{"compound": "P4/mmm CoPt(001) on top of Cm AlGa₃N₄(010) [wurtzite (11-20)]", "method": "r2SCAN+rVV10", "shortest nearest-neighbour distance across the interface [angstrom]": 2.07, "interfacial dipole energy [eV]": 0.23}
{"compound": "TiNbMo2O6", "space_group": "R3", "method": "r2SCAN-L", "computed VBM–CBM gap [eV]": 0.0}
{"compound": "GaPdRu₂Sc₄", "space_group": "R3̄m, No. 166", "system": "(112̄0) face, 11.4 Å slab", "method": "WC", "remark": "doubtful: it includes the strain energy of another functional's geometry", "γ_surf [J/m²]": 1.7}
{"compound": "P4/nmm LaOF(001)/F4̄3m ScPdSb(100) heterostructure", "method": "r2SCAN+rVV10 with HSE06 band edges", "valence band offset Ev(LaOF) − Ev(ScPdSb) [eV]": -3.96, "conduction band offset Ec(LaOF) − Ec(ScPdSb) [eV]": 2.03}
{"compound": "Co2FeSi", "space_group": "Fm-3m", "method": "HSEsol", "lowest zone-center optical phonon frequency (negative if imaginary) [cm-1]": 264.9}
{"compound": "Sc3Ru3Sn2Si", "space_group": "P-62m", "method": "r2SCAN", "N(EF) with SOC [per eV per atom]": 0.29}
{"compound": "Ga₂CaBa₂P₄", "space_group": "C2/m, No. 12", "system": "300 K", "method": "r2SCAN+rVV10", "lattice thermal conductivity κL of an individual 100 nm crystallite along the a axis [W/m-K]": 1.5, "κL ∥ b (within one 100 nm grain) [W/m-K]": 3.2, "lattice thermal conductivity κL of an individual 100 nm crystallite along the c axis [W/m-K]": 1.4}
{"compound": "CuNi₂Fe", "space_group": "I4/mmm, No. 139", "method": "r2SCAN", "small-sphere absorption in water over the 400–700 nm range [μm²/μm³]": 12, "small-sphere absorption in water over the 700–1350 nm range [μm²/μm³]": 4.9}